At the r2SCAN level, Ni4NbGe2 [P4_2/mnm, No. 136] shows a niobium 4d density of states at the Fermi energy per eV per niobium atom of 1.48, a nickel 3d density of states at the Fermi energy per eV per nickel atom of 0.78, a germanium 4s density of states at the Fermi energy per eV per germanium atom of 0.032 and a germanium 4p density of states at the Fermi energy per eV per germanium atom of 0.25.

According to r2SCAN, SnAl5Sr2Ba3 [P-6m2, No. 187] has a barium 5d density of states at the Fermi energy per eV per barium atom of 0.20, a strontium 4d density of states at the Fermi energy per eV per strontium atom of 0.36, an aluminum 3p density of states at the Fermi energy per eV per aluminum atom of 0.31, a tin 5s density of states at the Fermi energy per eV per tin atom of 0.004 and a tin 5p density of states at the Fermi energy per eV per tin atom of 0.27.

At the r2SCAN level, WVN [P4/nmm, No. 129] shows a vanadium 3d density of states at the Fermi energy per eV per vanadium atom of 0.64, a tungsten 5d density of states at the Fermi energy per eV per tungsten atom of 0.48 and a nitrogen 2p density of states at the Fermi energy per eV per nitrogen atom of 0.065.

At the r²SCAN+rVV10 level, V4SbTe8 [F-43m, No. 216] shows a vanadium 3d density of states at the Fermi energy per eV per vanadium atom of 1.75, an antimony 5s density of states at the Fermi energy per eV per antimony atom of 0.12, an antimony 5p density of states at the Fermi energy per eV per antimony atom of 0.40, a tellurium 5s density of states at the Fermi energy per eV per tellurium atom of 0.020 and a tellurium 5p density of states at the Fermi energy per eV per tellurium atom of 0.21.

According to r2SCAN, Ga3InLa4 [R-3m, No. 166] has a lanthanum 5d density of states at the Fermi energy per eV per lanthanum atom of 0.57, a lanthanum 4f density of states at the Fermi energy per eV per lanthanum atom of 0.067, an indium 5s density of states at the Fermi energy per eV per indium atom of 0.035, an indium 5p density of states at the Fermi energy per eV per indium atom of 0.19, a gallium 4s density of states at the Fermi energy per eV per gallium atom of 0.030 and a gallium 4p density of states at the Fermi energy per eV per gallium atom of 0.27.

According to r2SCAN, SnCr4CuSe8 [F-43m, No. 216] has a copper 3d density of states at the Fermi energy per eV per copper atom of 0.057, a chromium 3d density of states at the Fermi energy per eV per chromium atom of 0.39, a tin 5s density of states at the Fermi energy per eV per tin atom of 0.51, a tin 5p density of states at the Fermi energy per eV per tin atom of 0.082 and a selenium 4p density of states at the Fermi energy per eV per selenium atom of 0.16.

According to r2SCAN, FeCrTi [Amm2, No. 38] has a titanium 3d density of states at the Fermi energy per eV per titanium atom of 0.57, a chromium 3d density of states at the Fermi energy per eV per chromium atom of 0.82 and an iron 3d density of states at the Fermi energy per eV per iron atom of 0.59.

According to r2SCAN, B2 WMo [Pm-3m] has a tungsten 5d density of states at the Fermi energy per eV per tungsten atom of 0.28 and a molybdenum 4d density of states at the Fermi energy per eV per molybdenum atom of 0.50.